First-principles data

At the SevenNet-0 (machine-learned potential) level, RuCo3 (Cmc21) shows a volume of the unit cell of 185.1 Å³ and a number of atoms in the cell of 16.

At the r2SCAN+rVV10 level, Hg2SiF5 (Cm) shows a volume of the unit cell of 277.4 Å³ and a number of formula units Z of 2.

At the GGA-PBEsol level, Fe6MgGe6 (P6/mmm) shows a volume of the unit cell (Z = 1) of 168.1 Å³.

According to SevenNet-l3i5 (machine-learned potential), SnGaCu (F-43m) has a volume of the unit cell (12 atoms) of 238.3 Å³ and a volume per atom of 19.85 Å³.

According to r2SCAN meta-GGA, Mo5VTa4 (P4/mmm) has a volume of the unit cell of 161.9 Å³, a number of formula units Z of 1 and a volume per atom of 16.19 Å³.

According to SevenNet-0 (machine-learned potential), cubic SnMg2 has a volume of the unit cell (12 atoms) of 316.6 Å³.

At the MACE-MPA-0+D3(BJ) (machine-learned potential) level, Zr2HfS4Se2 (P-3m1) shows a volume of the unit cell (Z = 1) of 204.0 Å³ and a volume per atom of 22.67 Å³.

According to PET-OMat-S (machine-learned potential), Sn7GeSi4C4 (Cm) has a volume of the unit cell of 606.8 Å³ and a number of formula units Z of 2.

At the r2SCAN meta-GGA level, Gd2LiNaO4 (P2_1) shows a volume of the unit cell of 223.0 Å³, a number of formula units Z of 2 and a volume per atom of 13.94 Å³.

According to r2SCAN meta-GGA, InFe4Hf3 (C2/m) has a volume of the unit cell (Z = 2) of 239.7 Å³.

At the r2SCAN meta-GGA level, RuTc3Y2 (P6_3/mmc) shows a volume of the unit cell of 217.3 Å³ and a number of formula units Z of 2.

At the r2SCAN meta-GGA level, Bi3CuSm3La2 (P6_3/mcm) shows a volume of the unit cell (Z = 2) of 528.7 Å³.

At the r2SCAN meta-GGA level, PbTl2O3 (Cmcm) shows a volume of the unit cell of 469.1 Å³, a number of formula units Z of 4 and a volume per atom of 19.55 Å³.

According to MACE-MPA-0 (machine-learned potential), Pd2LiSb (Fm-3m) has a volume of the unit cell (16 atoms) of 258.7 Å³.

At the r2SCAN meta-GGA level, wurtzite MgS (P63mc) shows a volume of the unit cell (Z = 2) of 90.72 Å³ and a volume per atom of 22.68 Å³.

At the RPBE level, NiSi2 (Fm-3m) shows a volume of the unit cell (Z = 4) of 163.9 Å³ and a volume per atom of 13.66 Å³.

According to GGA-PBE, GeSiCSn (P3m1) has a volume of the unit cell of 230.0 Å³, a number of atoms in the cell of 12 and a volume per atom of 19.16 Å³.

At the PET-OMat-S (machine-learned potential) level, HgPbS2 (P3m1) shows a volume of the unit cell (Z = 1) of 125.7 Å³.

At the EAM (force field) level, CoFe4 (R-3m) shows a volume of the unit cell (hexagonal axes) of 174.7 Å³ and a number of formula units Z of 3.

According to DFT-LDA, CdO (P4_2/mnm) has a volume of the unit cell (Z = 4) of 131.3 Å³ and a volume per atom of 16.42 Å³.

At the r2SCAN meta-GGA level, ZnCuPtSr (R3m) shows a volume of the unit cell (hexagonal axes, Z = 3) of 257.2 Å³.

At the HSE06 hybrid DFT level, Ru2Ni2SrBaGe4 (C222) shows a volume of the unit cell of 391.2 Å³ and a number of formula units Z of 2.

At the r2SCAN+rVV10 level, orthorhombic OsB2 shows a volume of the unit cell of 54.60 Å³, a number of atoms in the cell of 6 and a volume per atom of 9.100 Å³.

According to GGA-PBEsol, InBiGaAlSb4 (Aem2) has a volume of the unit cell (32 atoms) of 1076 Å³.